Calculations on In3Rh2Ti3 (P-62m, #189) with r2SCAN+rVV10 yield a unit-cell volume of 139.2 Å³ and a number of formula units Z of 1.